Crystal & Space group & Functional & Result \\
\hline
NaZnHSe & R-3m, no. 166 & DFT-r2SCAN & average phonon frequency of the Na atoms 134 cm-1; average phonon frequency of the Zn atoms 139 cm-1; average phonon frequency of the H atoms 963 cm-1; average phonon frequency of the Se atoms 138 cm-1 \\
Fe5Ga & Cmmm & DFT-r2SCAN & average phonon frequency of the Fe atoms 213 cm-1; average phonon frequency of the Ga atoms 180 cm-1 \\
LiInP2O7 & P21 & DFT-r2SCAN & average phonon frequency of the Li atoms 355 cm-1; average phonon frequency of the In atoms 174 cm-1; average phonon frequency of the P atoms 646 cm-1; average phonon frequency of the O atoms 522 cm-1 \\
DyNi(SO4)(OH)3 & Pnma, no. 62 & r2SCAN+U & average phonon frequency of the Dy atoms 122 cm-1; average phonon frequency of the Ni atoms 231 cm-1; average phonon frequency of the H atoms 1708 cm-1; average phonon frequency of the S atoms 687 cm-1; average phonon frequency of the O atoms 487 cm-1 \\
Rb2CdCl2F2 & I4/mmm & r2SCAN+rVV10 & average phonon frequency of the Rb atoms 85 cm-1; average phonon frequency of the Cd atoms 129 cm-1; average phonon frequency of the Cl atoms 151 cm-1; average phonon frequency of the F atoms 211 cm-1 \\
alpha-Li2MnSnS4 & - & DFT-r2SCAN & average phonon frequency of the Li atoms 321 cm-1; average phonon frequency of the Mn atoms 161 cm-1; average phonon frequency of the Sn atoms 145 cm-1; average phonon frequency of the S atoms 231 cm-1 \\
CdSeO4 & Pmn2_1, no. 31 & DFT-r2SCAN & average phonon frequency of the Cd atoms 114 cm-1; average phonon frequency of the Se atoms 335 cm-1; average phonon frequency of the O atoms 443 cm-1 \\
6H-perovskite Ba3FeIr2O9 & - & r2SCAN+U & ⟨ω_ph⟩ 289 cm-1; first-moment Debye temperature 554 K; max. phononic bandgap width 84 cm-1; zero-point energy (ZPE) 53.7 meV per atom; specific heat c_v at 298 K 0.311 J g⁻¹ K⁻¹ \\